DFT results

Compound & Symmetry & System & Method & Remark & Result \\
\hline
Ca$_{2}$In$_{3}$Sn$_{4}$ intermetallic & C2/m, #12 & - & r2SCAN & - & first-neighbor distance r(In–Sn) 3.13 Å; Sn–Sn nearest-neighbor distance 3.15 Å; first-neighbor distance r(Ca–In) 3.30 Å \\
TlCdBiCl$_{6}$ (thallium cadmium bismuth chloride) & P312, #149 & - & PET-OMAD-S (machine-learned potential) & - & lowest Γ-point phonon frequency excluding acoustic modes (imaginary reported as negative) 24.52 cm^-1 \\
Cd$_{4}$SSe$_{2}$Te & P3m1, #156 & - & r2SCAN & - & lowest Γ-point phonon frequency excluding acoustic modes (imaginary reported as negative) 24.42 cm^-1; mean κ$_{lat}$ (T = 300 K) 4.581 W/(m K); lattice contribution to the thermal conductivity normal to the c axis at 300 K 4.837 W/(m K); κ$_{l}$,avg (300 K, no isotope scattering) 4.654 W/(m K) \\
InHf$_{3}$F$_{15}$ (indium hafnium fluoride) & R$\bar{3}$c, #167 & - & r2SCAN & - & energy separation between the two highest valence bands 0.00 eV \\
MgHf$_{2}$Ni$_{9}$ intermetallic & P4/mmm, #123 & +2.4% biaxial strain in the (001) plane & r2SCAN & - & cell volume per atom 12.5 Å^3/atom \\
PbBiAl$_{2}$O$_{5}$F & P4/m, #83 & - & HSE06 & - & computed bandgap energy 2.67 eV \\
RuRh$_{3}$In$_{4}$ intermetallic & P4/mmm, #123 & - & r2SCAN & - & first-neighbor distance r(Rh–In) 2.76 Å; first-neighbor distance r(Ru–In) 2.76 Å \\
beta-NbON & - & - & r2SCAN with the gap of HSE06, with independent particles & - & imaginary refractive index k of the film at 532 nm 0.00; refractive index n of the film at 532 nm 3.17 \\
Zr$_{5}$Al$_{3}$S (zirconium aluminum sulfide) & P6$_{3}$/mcm, #193 & - & r2SCAN & - & first-neighbor distance r(Zr–S) 2.57 Å; first-neighbor distance r(Zr–Al) 2.89 Å \\
ScHf2Ag & Pmma & - & r2SCAN & - & real part of the dielectric function at 633 nm 0.93; imaginary permittivity ε″ at 633 nm 21 \\
MoWPt$_{4}$Pd$_{4}$ intermetallic & P2/m, #10 & 1 + 1 superlattice & MACE-MPA-0 (machine-learned potential) & - & G$_{H}$ 98.78 GPa; Hill-averaged Young's modulus 262.1 GPa; Poisson's ratio (Hill) 0.327; polycrystalline longitudinal elastic wave velocity v$_{l}$ 4.884 km/s; polycrystalline shear wave velocity 2.478 km/s; θ$_{D}$ from elastic constants 332.8 K \\
AgInTe2 & I-42d & - & r2SCAN+rVV10 & - & rms atomic displacement of silver per Cartesian direction at 298 K 0.186 Å; rms atomic displacement of indium per Cartesian direction at 298 K 0.138 Å; rms atomic displacement of tellurium per Cartesian direction at 298 K 0.138 Å \\
NaAgGa$_{2}$Se$_{4}$ (sodium silver gallium selenide) & I$\bar{4}$, #82 & - & LDA & - & θ$_{D}$ from elastic constants 170.2 K \\
Al$_{2}$RuPd intermetallic & Fm$\bar{3}$m, #225 & - & PBEsol & without LO-TO splitting & highest optical phonon frequency at Γ 325 cm^-1 \\
Ga5Sn & Immm & - & r2SCAN & - & real part of the dielectric function at 633 nm -48; imaginary permittivity ε″ at 633 nm 25 \\
Fr3FeBr5 & Ibam & - & r2SCAN+U+rVV10 & - & magnitude of the Fe spin magnetic moment with spin-orbit coupling 3.54 μB; total spin moment (SOC included) 4.00 μB per formula unit \\